r²SCAN+rVV10 predicts that CrTe (Fm-3m) has a unit cell volume (8 atoms) of 185.4 Å³ and a volume per atom of 23.18 Å³.

PET-MAD-S 1.6 (machine-learned potential) gives cubic TiS₂ a unit cell volume of 941.0 Å³, a number of atoms in the cell of 48 and a volume per atom of 19.60 Å³.

HSE12s predicts that SiGe₂ (Pnnm) has a unit cell volume of 108.0 Å³ and a number of formula units Z of 2.

revPBE+D3 gives Sm₂Mn₃Sb₄S₁₂ (C2/m) (remark: D3 may have made this false) a unit cell volume of 851.8 Å³ and a number of formula units Z of 2.

r2SCAN meta-GGA gives Nb₄₈Si₁₅P (P1) a unit cell volume (64 atoms) of 1087 Å³.

WC predicts that TaIrSi (F-43m) has a unit cell volume (Z = 4) of 206.2 Å³ and a volume per atom of 17.18 Å³.

HSE06 hybrid DFT gives PbCd₆S₇ (R3m) a unit cell volume (hexagonal axes) of 1124 Å³ and a number of formula units Z of 3.

r2SCAN meta-GGA gives Li₉Nb₁₄S₂₈ (P1̄) a unit cell volume (51 atoms) of 887.9 Å³ and a volume per atom of 17.41 Å³.